Simulation summary

Crystal & Space group & System & Method & Near-Fermi-level density of states (DOS, window half-width ≈ 0.4 eV) [states/eV per atom] & E$_{strained}$ − E$_{unstrained}$ [meV per atom] & Average in-plane stress (tensile positive) [GPa] \\
\hline
trigonal Pt$_{5}$SSe$_{4}$Te$_{5}$ & P3m1, #156 & under biaxial strain of -0.5% in the (0001) plane & r2SCAN+D3(BJ) & 0.344 & 0.628 & -0.892 \\